Q: What does r²SCAN give for ScHfZnGa [P4mm, No. 99]?
A: The volume of the conventional unit cell is 72.20 Å³ and the number of formula units Z is 1.

Q: What does LDA give for ZrCl4 (zirconium chloride) [P2/c, No. 13]?
A: The volume of the conventional unit cell (Z = 2) is 250.0 Å³ and the volume per atom is 25.00 Å³.

Task: estimate the PBE result for Ta5W2C7 [R-3m].
Answer: volume of the conventional unit cell (hexagonal axes) 462.0 Å³ and number of atoms in the cell 42

Q: What does r²SCAN give for Ru3BeGaSi [P3m1, No. 156]?
A: The volume of the conventional unit cell is 73.44 Å³ and the number of formula units Z is 1.

Q: What does PBE give for In2NP [P3m1, No. 156]?
A: The volume of the conventional unit cell is 83.95 Å³ and the number of atoms in the cell is 4.

Q: What does PBEsol give for AgAuAl2S4 [P222_1, No. 17]?
A: The volume of the conventional unit cell (16 atoms) is 328.5 Å³.

Q: What does PBEsol give for Sr3N2 (tristrontium dinitride) [C2/m, No. 12]?
A: The volume of the conventional unit cell is 621.3 Å³ and the number of atoms in the cell is 30.

Q: What does PBE give for TaWMoN3 [R3, No. 146]?
A: The volume of the conventional unit cell (hexagonal axes) is 188.7 Å³ and the number of formula units Z is 3.